Calculated properties

Formula & Space group & Case & Theory & Remark & Result \\
\hline
Ag2HgSnTe2S2 & C2, No. 5 & F on the Te site, in the growth environment that most promotes this defect & r²SCAN+rVV10 with HSE06 band edges & - & formation energy in the +1 charge state with the Fermi level at the valence band maximum 0.54 eV; formation energy in the 0 charge state with the Fermi level at the valence band maximum 1.19 eV; formation energy in the -1 charge state with the Fermi level at the valence band maximum 2.27 eV \\
KTP-type KGeO(PO4) & - & F on the O site, Wyckoff 4a (0.23, 0.55, 0.69), at the chemical potential limit that most favors the defect & r²SCAN with HSE06 band edges & - & formation energy in the +1 charge state with the Fermi level at the valence band maximum -3.06 eV; formation energy in the 0 charge state with the Fermi level at the valence band maximum 1.65 eV; formation energy in the -1 charge state with the Fermi level at the valence band maximum 5.60 eV \\
Ge3N4 & P31c, No. 159 & O on the N site, 6c position, (x, y, z) = (0.0, 0.68, 0.04), μi fixed by equilibrium with the crystal's decomposition products & r²SCAN with HSE06 band edges & - & formation energy in the +1 charge state with the Fermi level at the valence band maximum -1.29 eV; formation energy in the -1 charge state with the Fermi level at the valence band maximum 5.03 eV; formation energy in the -2 charge state with the Fermi level at the valence band maximum 9.29 eV \\
Sr2MgMoO6 & I4/m, No. 87 & H interstitial, in the growth environment that most promotes this defect & r²SCAN with HSE06 band edges & further charges may be stable & formation energy in the +1 charge state with the Fermi level at the valence band maximum -1.63 eV; formation energy in the 0 charge state with the Fermi level at the valence band maximum 1.20 eV \\
Sm3Au3Bi4 & I-43d, No. 220 & Bi monovacancy, in the growth environment that most promotes this defect & r²SCAN+rVV10 with HSE06 band edges & - & formation energy in the +3 charge state with the Fermi level at the valence band maximum 1.69 eV; formation energy in the +1 charge state with the Fermi level at the valence band maximum 1.66 eV; formation energy in the 0 charge state with the Fermi level at the valence band maximum 2.16 eV; formation energy in the -1 charge state with the Fermi level at the valence band maximum 2.73 eV; formation energy in the -2 charge state with the Fermi level at the valence band maximum 3.55 eV; formation energy in the -3 charge state with the Fermi level at the valence band maximum 4.43 eV \\
H-LaBO3 & - & Cl on the O site, Wyckoff site 2e at 0.83, 0.25, 0.88, growth conditions giving the lowest defect formation energy & r²SCAN with HSE06 band edges & - & formation energy in the +1 charge state with the Fermi level at the valence band maximum -1.12 eV; formation energy in the 0 charge state with the Fermi level at the valence band maximum 3.27 eV; formation energy in the -1 charge state with the Fermi level at the valence band maximum 7.84 eV \\
Ba3TiS5 & I4/mcm & F on S's site, site 4c at 0 0 0, in the growth that favours it most & r²SCAN+rVV10 with HSE06 band edges & - & formation energy in the +1 charge state with the Fermi level at the valence band maximum -0.95 eV; formation energy in the 0 charge state with the Fermi level at the valence band maximum 1.16 eV \\
ordered CuGa0.5Al0.5Se2 & I-42m, No. 121 & Mg on the Ga site, in the growth environment that most promotes this defect & r²SCAN with HSE06 band edges & further charges may be stable & formation energy in the -1 charge state with the Fermi level at the valence band maximum 0.68 eV \\